AgAlGe<sub>2</sub>S<sub>4</sub> (space group P2<sub>1</sub>/c)
functional: r2SCAN+rVV10
volume of the conventional unit cell: 681.9 Å³
number of atoms in the cell: 32

LaScSn (space group I4/mmm)
functional: DFT (r2SCAN)
volume of the conventional unit cell: 356.2 Å³
number of atoms in the cell: 12

Pb<sub>3</sub>TiF<sub>10</sub> (space group Pmmm)
functional: DFT (PBE)
volume of the conventional unit cell: 197.1 Å³
number of formula units Z: 1

CsAsTeO<sub>6</sub> (space group Imma)
functional: DFT (r2SCAN)
volume of the conventional unit cell (Z = 4): 481.0 Å³
volume per atom: 13.36 Å³